Computed values

Calculations on Na2SnGeI3Br3 (R3) with DD-r2SCANH with spin-orbit coupling yield a lowest direct band-to-band transition energy minus band gap in DD-r2SCANH of 0.02 eV.

Calculations on orthorhombic MgZn2O3 (#44) with DD-r2SCANH with spin-orbit coupling yield a lowest direct band-to-band transition energy minus band gap in DD-r2SCANH of 0.00 eV.

Calculations on orthorhombic CdSiAsP (#24) with DD-r2SCANH with spin-orbit coupling yield a lowest direct band-to-band transition energy minus band gap in DD-r2SCANH of 0.00 eV.

With DD-r2SCANH with spin-orbit coupling, we obtain for cristobalite-type BAsO4 a lowest direct band-to-band transition energy minus band gap in DD-r2SCANH of 0.41 eV.

Calculations on Zn3Ti2O7 (Cmc21) with DD-r2SCANH with spin-orbit coupling yield a lowest direct band-to-band transition energy minus band gap in DD-r2SCANH of 0.06 eV.

Calculations on orthorhombic GeAsSe (#52) with DD-r2SCANH with spin-orbit coupling yield a lowest direct band-to-band transition energy minus band gap in DD-r2SCANH of 0.10 eV.

Calculations on rhombohedral Ba3Lu2In2O9 (#155) with DD-r2SCANH with spin-orbit coupling yield a lowest direct band-to-band transition energy minus band gap in DD-r2SCANH of 0.04 eV.